Computed values

Task: estimate the CHGNet 0.3.0 (machine-learned potential) result for MoNbO4 (P-421m) (remark: doubtful: it relaxed to a cell whose proportions differ from the given one's by over 8%).
Answer: unit cell volume (Z = 2) 150.3 Å³ and volume per atom 12.52 Å³

Q: What does r²SCAN give for Zn2SnGeN4 (Pc)?
A: The volume of the conventional unit cell (16 atoms) is 197.9 Å³.

Task: estimate the PBE result for lithium thiogermanate (Cmcm).
Answer: volume of the conventional unit cell (Z = 4) 684.1 Å³

Task: estimate the r²SCAN result for Rh2MgH6 (I4/mmm).
Answer: unit-cell volume 160.2 Å³ and number of formula units Z 2

Q: What does optB88-vdW give for neighborite (sodium magnesium fluoride)?
A: The unit-cell volume is 227.6 Å³, the number of formula units Z is 4 and the volume per atom is 11.38 Å³.

Task: estimate the PBE result for PbGaLu (Imma).
Answer: conventional cell volume 302.6 Å³ and number of atoms in the cell 12

Q: What does LDA give for In2CN2O2 (P63/mmc)?
A: The unit cell volume is 172.5 Å³, the number of formula units Z is 2 and the volume per atom is 12.32 Å³.

Q: What does r²SCAN give for YPd2As2 (P4/nmm)?
A: The volume of the conventional unit cell (Z = 2) is 186.6 Å³.